DFT-r2SCAN run on zirconium selenite (P2₁/c) finished: gap slope with pressure = -73.9 meV/GPa, calculated gap slope with log volume = 2.22 eV, calculated least direct gap slope with log volume = 2.22 eV, hydrostatic bulk modulus = 30.0 GPa
DFT-r2SCAN run on Hf₃Zr₄Co₂ intermetallic (C2/m) finished: wavelength (dip in reflectance) = 410 nm, reflectance (dip in reflectance) = 50 %
Meep, on r²SCAN run on ditantalum boride (P4₂/mnm) finished: wire-grid extinction ratio at 365 nm = 33.3 dB, wire-grid transmittance at 365 nm = 64 %
DFT-r2SCAN run on PbAlO(AsO₄) (C2/c) finished: hole mass (along b) = 0.76 m_e, hole mass (at 5° from [101]) = 2.1 m_e, hole mass (at 5° from [10−1]) = 3.5 m_e
DFT-r2SCAN run on KPbHF6 (P1) finished: mean electron effective mass = 1.10 electron masses
DFT-r2SCAN run on lanthanum magnesium silicide (LaMg₂Si₂) (I4/mmm) finished: mean interband ε2 from 800 to 2500 nm = 18
DFT-r2SCAN run on Au₂ZnSn intermetallic (Pmmn) finished: plasma frequency = 6.80 eV, rms Fermi velocity = 10.7 ×10⁵ m/s, resistivity times mean free path = 11.7 ×10⁻¹⁶ Ω m², lowest plasma frequency = 6.11 eV, highest plasma frequency = 7.48 eV, resistivity times mean free path along best axis = 10.1 ×10⁻¹⁶ Ω m²
r²SCAN+rVV10 run on (H₃O)PF₆ (P1̄) finished: mean electron effective mass = 0.59 electron masses
DFT-r2SCAN run on erbium cobalt silicide (Er₂CoSi₂) (C2/m) finished: resistivity times mean free path along worst axis = 94.6 ×10⁻¹⁶ Ω m², spin polarisation of current = 17 %
r²SCAN+rVV10 run on NaBiGeCl₆ (P4₂nm) finished: mean Bader basin volume (Na) = 9.0 Å³, mean Bader basin volume (Bi) = 20.5 Å³, mean Bader basin volume (Ge) = 16.4 Å³, mean Bader basin volume (Cl) = 33.5 Å³
DFT-r2SCAN run on Ti₄MnBe₃ intermetallic (P4/mmm) finished: unscreened plasma energy of free electrons = 2.71 eV, least unscreened plasma energy over polarisations = 1.54 eV, lowest plasmon = 7.41 eV, sunlight absorbed by an opaque piece = 45 %, daylight through a 10 nm film = 16 %, width of hyperbolic range = 0.00 eV
DFT-r2SCAN run on kappa-phase Zr₉Mo₄O₃ finished: calculated band gap = 0.0 eV
DFT-r2SCAN run on NiZn₂ intermetallic (Pnma) finished: share of the positive part of the expansion at 300 K that modes with a negative Grüneisen parameter cancel, by r2SCAN = 0.00 %, mean linear thermal expansion at 300 K in the full quasi-harmonic approximation by r2SCAN = 18.2 10⁻⁶/K
r²SCAN+U run on manganese tin fluoride (MnSnF₄) (P1̄), (11̄0) facet, outermost layer half a plane of Sn₂F₂, subsurface F finished: calculated gap at face = 3.19 eV
DFT-r2SCAN run on Ag5AuIn2 (Pbam) finished: calculated band gap with spin-orbit coupling = 0.00 eV
DFT-r2SCAN run on lanthanum iridium silicide (LaIrSi) (P2₁3) finished: resistivity rise at 300 K = 0.36 % per K, resistivity at 77 K = 11 μΩ cm, resistivity of 8nm wire along best of three axes at 300 K = 89 μΩ cm, current weighted mean free path at 300 K = 6.2 nm, Drude lifetime at 300 K = 13 fs, electronic thermal conductivity by Wiedemann Franz at 300 K = 13 W/(m K)